{"formula": "Ba2CuAu6Sn", "sg": "C2/m", "xc": "DFT-r2SCAN", "modulus of the copper nuclear quadrupole coupling e²Qq/h [MHz]": 18.3, "highest nuclear quadrupole resonance frequency of copper [MHz]": 9.21, "EFG tensor eigenvalue V_zz for Sn [×10²¹ V/m²]": 6.14, "electric field gradient asymmetry η at the tin nucleus": 0.23}